First-principles data

Compound & Space group & System & observed & Functional & Result \\
\hline
Nb3SBr7 & P3m1, No. 156 & - & - & r²SCAN+rVV10 & bulk modulus 34 GPa \\
Mo3Mn & Pm-3n, No. 223 & - & - & r2SCAN meta-GGA & Curie Weiss temperature -739 K \\
brannerite-type CuV2O6 (010) & C2/m, No. 12 & a half-occupied layer of CuV2O6 termination above CuV2O6, from the bulk band edges & - & HSE06 hybrid DFT & surface electron affinity 5.17 eV \\
ScCd2 & P6/mmm, No. 191 & - & - & r2SCAN meta-GGA & elastic Debye temperature 282.4 K \\
BaCaSn & Pnma, No. 62 & - & - & r2SCAN meta-GGA & mean electronic permittivity 14.15 \\
PbGe2O6 & P-31m, No. 162 & - & - & r2SCAN meta-GGA & electrons per atom (filled shells, Pb 6s) 1.0; band centre from the valence band top (filled shells, Pb 6s) -7.25 eV; electrons per atom (filled shells, Pb 6p) 0.9; band centre from the valence band top (filled shells, Pb 6p) -3.79 eV; electrons per atom (filled shells, Ge 4s) 0.6; band centre from the valence band top (filled shells, Ge 4s) -7.43 eV \\
ZrNi2RuBe2 (111) & Cmmm, No. 65 & non-spin-polarized & - & r2SCAN meta-GGA & surface energy 2.57 J/m² \\
Ta2RuAu & I4/mmm, No. 139 & - & - & r2SCAN meta-GGA & resistivity times mean free path along worst axis 8.94 ×10⁻¹⁶ Ω m² \\
BaYMgNbO6 & P1, No. 1 & - & - & r²SCAN shifted to the HSE06 gap & refractive index at 589 nm (at 60° from b) 2.08; refractive index at 589 nm (at 23° from c) 2.10; refractive index at 589 nm (at 30° from a) 2.11 \\
BaMg5Cu2 & Immm, No. 71 & - & - & r2SCAN meta-GGA & unscreened plasma energy of free electrons 5.06 eV; least unscreened plasma energy over polarisations 4.53 eV; lowest plasmon 9.66 eV; plasmonic quality −ε1/ε2 at 633 nm 1.2; sunlight absorbed by an opaque piece 25 %; daylight through a 10 nm film 34 % \\
Bi-IV (001) & - & a half-occupied layer of Bi termination above Bi & Bi (phase not stated): mean surface energy = 0.55 J/m² (523 K) & r²SCAN+rVV10 & surface energy 0.49 J/m² \\
BaScZn2 & P4/mmm & - & - & r2SCAN meta-GGA & resistivity times mean free path along worst axis 25.7 ×10⁻¹⁶ Ω m² \\
Eu2Pt6Si & C2/m, No. 12 & - & - & r2SCAN meta-GGA & formation energy -0.94 eV per atom \\
WNi4Pt3 & C2/m, No. 12 & - & - & r2SCAN meta-GGA & resistivity times mean free path along worst axis 18.7 ×10⁻¹⁶ Ω m² \\
Ta3W13 & Amm2, No. 38 & ε_[010] = -2%, uniaxial & - & PET-MAD-S 1.6 (machine-learned potential) & energy relative to the unstrained cell 5.889 meV/atom; uniaxial stress, positive in tension -5.870 GPa \\
InGa2BP4 & R3m, No. 160 & -0.5% (0001) biaxial strain & - & r2SCAN meta-GGA & lowest optical phonon at the zone centre (negative if imaginary) 53.50 cm⁻¹ \\